Computed values

[DFT-r2SCAN] P₃Te₂O₁₂ (#148): mn* parallel to the (001) plane = 12 m_0, electron effective mass along the c axis = 4.9 m_0
[DFT-r2SCAN] Cd₅STe₄ (#160), uniaxial strain ∥ [1-100]: +1.6%, transverse dimensions constant: lowest q = 0 optical phonon frequency ν_opt (minus sign if imaginary) = 21.70 cm-1
[DFT-r2SCAN] PtAlCrO6 (P42nm), at 300 K (remark: metallic, and in good metals electrons carry most of the heat; the lattice part leaves out scattering by electrons, so may be too high): lattice contribution to the thermal conductivity parallel to a = 28 W/m·K, b-direction phonon thermal conductivity kph = 28 W/m·K, phonon thermal conductivity parallel to c = 38 W/m·K
[r2SCAN+rVV10] Ge(SeO4)2 (P-3): net magnetization = 0.00 μB per atom
[r2SCAN shifted to the HSE06 gap] VCrAl (#12): refractive index at 589 nm for light polarized along b = 4.78, refractive index at 589 nm for light polarized at 40° to a = 5.47, refractive index at 22° from [001] at a wavelength of 589 nm = 6.25
[DFT-PBEsol] SrLaBiS (#160): formation energy from the elements = -1.51 eV per atom
[DFT-r2SCAN] Nb₃B₂ (#127), (110)-oriented surface, top layer half a plane of Nb, then Nb: surface energy per unit area = 3.46 J/m²
[DFT-r2SCAN] Sr3MgGa3 (Cmcm): average atomic basin volume of strontium from Bader analysis = 22.9 Å3, average atomic basin volume of magnesium from Bader analysis = 15.9 Å3, average atomic basin volume of gallium from Bader analysis = 40.9 Å3
[r2SCAN+rVV10] CaB₂O₄(001) [Pbcn] on top of CuAlTe₂(110) [I-42d]: work of separation (WoS) = 0.46 J/m², minimum interfacial distance = 1.76 angstrom, interface dipole (ID) = -1.21 eV
[r2SCAN+rVV10] Na₂SnS₂ (#62): mass per unit volume = 3.02 g/cc, energy above the convex hull of competing phases = 52 meV/atom, atomization energy per atom = 3.36 eV per atom
[DFT-r2SCAN] BZT (Ba₃ZnTa₂O₉): wavenumber of the most intense infrared band = 214 cm-1, integrated molar absorption coefficient of the strongest IR band = 3523 km/mol, sum of infrared (IR) band intensities = 16755 km/mol, maximum polar-mode LO frequency ωLO = 812 cm-1
[r2SCAN+rVV10 with HSE06 band edges] Sr6SeS5 (C2/m), La on Sr's site, site 4i at 0.25 0 0.75, in the growth that favours it most: formation energy for EF in the middle of the band gap = -0.94 eV
[N12] CrMnPd₆ (#123), Cr-site Fe, 1 in every 4 substituted (remark: doubtful: it includes the strain energy of another functional's geometry): substitution energy E_sub = -0.21 eV
[DFT-r2SCAN] AgZn₂Ga₈ (#12): shortest Zn–Ga bond length = 2.59 angstrom, nearest-neighbour Ga–Ga distance = 2.61 angstrom, shortest Ag–Ga bond length = 2.64 angstrom
[DFT-r2SCAN] Na₃Ga(PO₄)₂ (#2): bulk/shear modulus ratio = 1.81, compressional wave velocity = 5.34 km/s, transverse elastic wave velocity vt = 3.01 km/s, Debye-averaged speed of sound = 3.35 km/s, Debye temp. = 434 K, κL,min = 1.2 W/m·K
[DFT-PBEsol] AuSbO₄ (#15) (remark: doubtful): me* = 0.86 m_0
[r2SCAN and r2SCAN+rVV10] Pb₁₅TiO₁₇ (#25) (remark: signs depend on the cell's orientation): lattice-mediated part of the Pockels coefficient r51 = 0.82 pm/V, lattice-mediated part of the Pockels coefficient r23 = 0.57 pm/V, lattice-mediated part of the Pockels coefficient r13 = 0.42 pm/V, lattice-mediated part of the Pockels coefficient r42 = 0.27 pm/V, lattice-mediated part of the Pockels coefficient r33 = 0.38 pm/V
[DFT-r2SCAN] CrZrTaC₃ (#44): net magnetization = 0.40 μB per atom
[SOGGA] MgCdTe2 (Amm2), +2% uniaxial strain along [010]: strong-absorption onset (α = 10 μm⁻¹) = 2.480 eV, reflectivity at 589 nm = 27.49 %, real part of the complex refractive index at 589 nm = 3.192, imaginary part of the refractive index at 589 nm = 0.190, real part of the complex refractive index at 193 nm = 1.131, imaginary part of the refractive index at 193 nm = 2.441
[DFT-r2SCAN] Ni₂Pt₇ (#162), (0001)-oriented surface, top layer 3 Pt, then Ni₂Pt: workfunction = 5.27 eV
[r2SCAN+rVV10] Ag2SbSiTe4 (Fmm2): density of states at the Fermi level with spin-orbit coupling = 0.20 per eV per atom
[HSE12s] TiCuGaAl (Pmmm), on the lattice of HfCuGaAl: lowest q = 0 optical phonon frequency ν_opt (minus sign if imaginary) = 103.2 cm-1
[DFT-r2SCAN] InGa₄AlP₆ (#25): computed minimum direct band gap = 1.823 eV
[DFT-PBEsol] MgZn₂Se₂Te (#8): one-third of the trace of the high-frequency dielectric tensor = 6.896, static refractive index n(0) averaged over directions = 2.626